DFT results

Task: estimate the DFT-PBEsol result for AlIn3N4 [Cm].
Answer: unit cell volume 225.9 Å³, number of formula units Z 2 and volume per atom 14.12 Å³

Task: estimate the DFT-r2SCAN result for In2IrO5 [P2_1/c].
Answer: unit cell volume (Z = 4) 372.8 Å³ and volume per atom 11.65 Å³

Q: What does DFT-r2SCAN give for RbY(TeO3)2 [Pnma]?
A: The unit cell volume (Z = 4) is 727.2 Å³.

Q: What does EAM (force field) give for Na [C2/m] (remark: doubtful: it relaxed to a cell whose proportions differ from the given one's by over 8%)?
A: The unit cell volume is 247.3 Å³ and the number of atoms in the cell is 6.

Q: What does DFT-r2SCAN give for Ba4AsSe2Cl [P2/m]?
A: The unit cell volume is 292.9 Å³ and the number of atoms in the cell is 8.

Task: estimate the PET-MAD-S 1.6 (machine-learned potential) result for calcium difluoride (CaF2) [Fm-3m].
Answer: unit cell volume (12 atoms) 162.0 Å³ and volume per atom 13.50 Å³

Task: estimate the r²SCAN+rVV10 result for Mg2In2SeS4 [P-3m1].
Answer: unit cell volume 206.3 Å³, number of atoms in the cell 9 and volume per atom 22.92 Å³

Task: estimate the DFT-r2SCAN result for YMg2Ti3S8 [R-3m].
Answer: unit cell volume (hexagonal axes, 42 atoms) 884.1 Å³